In2AlF9 in P321
functional: r²SCAN
Vzz(In): -1.45 ×10²¹ V/m²
EFG asymmetry (In): 0.00
absolute value of the nuclear quadrupole coupling constant of indium: 27.1 MHz
highest In NQR frequency: 4.52 MHz
Vzz(Al): 0.13 ×10²¹ V/m²
EFG asymmetry (Al): 0.00

Sc-Ir-Ga compound Sc₈IrGa₃ in P6₃mc
functional: r²SCAN
Vzz(Ga): 4.06 ×10²¹ V/m²
EFG asymmetry (Ga): 0.30
absolute value of the nuclear quadrupole coupling constant of gallium: 16.8 MHz
highest Ga NQR frequency: 8.53 MHz

Ta-Nb-Pt compound TaNb₆Pt in Amm2
functional: r²SCAN
Vzz(Ta): 2.66 ×10²¹ V/m²
absolute value of the nuclear quadrupole coupling constant of tantalum: 204 MHz
highest Ta NQR frequency: 43.6 MHz

La-Y-Al compound La₃YAl₂ in Pmc2₁
functional: r²SCAN
Vzz(Y): 1.67 ×10²¹ V/m²
EFG asymmetry (Y): 0.30